Computed values

Crystal; Symmetry; Theory; Result
Hf8Pt; I4/mmm, #139; r2SCAN; cell volume (18 atoms) 377.1 Å³
W4Ru; I4/m, #87; r2SCAN; "unit-cell volume (Z = 2) 155.3 Å³; volume per atom 15.53 Å³"
Tb2CoGa8; P4/mmm, #123; PBEsol; volume of the unit cell (11 atoms) 191.1 Å³
double perovskite Ba2MnMoO6; -; r2SCAN; unit cell volume (Z = 4) 548.0 Å³
Na3LiPb; R3m, #160; r2SCAN+rVV10; volume of the conventional unit cell (hexagonal axes, Z = 3) 393.3 Å³
YPO2F2; P-4m2, #115; SevenNet-0 (machine-learned potential); "conventional cell volume 75.72 Å³; number of atoms in the cell 6"
AgCuRuO4; Imma, #74; r2SCAN; unit cell volume (28 atoms) 338.8 Å³
Cs2SrSn4; C2/m; r2SCAN; "unit cell volume (28 atoms) 1260 Å³; volume per atom 45.01 Å³"